First-principles data

Crystal & Space group & Functional & Remark & Result \\
\hline
Zr$_{2}$B$_{3}$ & Cmcm & r²SCAN & - & unit cell volume 231.4 Å³; number of formula units Z 4; volume per atom 11.57 Å³ \\
FeTiSbO$_{6}$ & P4$_{2}$nm & r2SCAN+U & - & unit cell volume 196.0 Å³; number of formula units Z 2 \\
SrMgGe & Pnma & HSE06 & - & unit cell volume (Z = 4) 310.2 Å³; volume per atom 25.85 Å³ \\
Co$_{4}$Ni & Immm & EAM (force field) & - & unit cell volume (10 atoms) 116.5 Å³ \\
HfZrCN & R3m & r²SCAN & - & unit cell volume (hexagonal axes) 147.8 Å³; number of formula units Z 3 \\
rock-salt ZnS & Fm$\bar{3}$m & PET-OMAD-S (machine-learned potential) & - & unit cell volume 126.4 Å³; number of atoms in the cell 8; volume per atom 15.80 Å³ \\
ordered GaSb$_{0.5}$As$_{0.5}$ & Pmn2$_{1}$ & r²SCAN & - & unit cell volume (8 atoms) 205.6 Å³ \\
BSb & F-43m & MS2 & - & unit cell volume 142.2 Å³; number of atoms in the cell 8 \\
RbTlSn$_{2}$F$_{6}$ & P1 & r2SCAN+rVV10 & - & unit cell volume 192.4 Å³; number of formula units Z 1; volume per atom 19.24 Å³ \\
Sr$_{2}$ZnSi$_{3}$ & Fmmm & r²SCAN & - & unit cell volume 1110 Å³; number of atoms in the cell 48 \\
C$_{4}$Cl$_{3}$CoO$_{4}$Pb & R3 & rVV10 & - & unit cell volume (hexagonal axes, Z = 3) 779.6 Å³; volume per atom 19.99 Å³ \\
InGa$_{2}$AlSb$_{4}$ & Fmm2 & PBEsol & - & unit cell volume 965.2 Å³; number of formula units Z 4; volume per atom 30.16 Å³ \\
CrPt$_{9}$Cu$_{2}$ & P4/mmm & MACE-MPA-0 (machine-learned potential) & - & unit cell volume (12 atoms) 177.7 Å³; volume per atom 14.81 Å³ \\
CoFe$_{3}$Cu & P2/m & PET-OMat-S (machine-learned potential) & - & unit cell volume 115.6 Å³; number of atoms in the cell 10; volume per atom 11.56 Å³ \\
InAl$_{4}$As$_{3}$Sb$_{2}$ & C2 & PBEsol & - & unit cell volume (20 atoms) 523.9 Å³ \\
RbCaSbCl$_{6}$ & P312 & MS-B86bl & - & unit cell volume 338.5 Å³; number of formula units Z 1; volume per atom 37.61 Å³ \\
NaSrAg & Cmcm & r²SCAN & - & unit cell volume (12 atoms) 413.2 Å³ \\
C18H54B2P2Si4 & P-1 & r2SCAN+rVV10 & - & unit cell volume 696.8 Å³; number of formula units Z 1 \\
CoAl$_{3}$O$_{6}$ & R3 & r2SCAN+U & - & unit cell volume (hexagonal axes, 30 atoms) 255.6 Å³ \\
macedonite (PbTiO$_{3}$) & - & PBEsol & doubtful: it relaxed to a cell whose proportions differ from the given one's by over 8% & unit cell volume (5 atoms) 63.53 Å³ \\
Si$_{5}$GeSn$_{4}$ & R3m & PET-MAD-S 1.6 (machine-learned potential) & - & unit cell volume (hexagonal axes) 783.1 Å³; number of formula units Z 3; volume per atom 26.10 Å³ \\
cubic AlSb & - & PBE & - & unit cell volume (8 atoms) 241.2 Å³; volume per atom 30.15 Å³ \\
IrCuAl$_{4}$ & P4/mcc & vdW-DF-cx & - & unit cell volume 188.0 Å³; number of atoms in the cell 12 \\
Zr3Sn3N8 & R-3m & PBEsol & - & unit cell volume (hexagonal axes, 42 atoms) 562.4 Å³; volume per atom 13.39 Å³ \\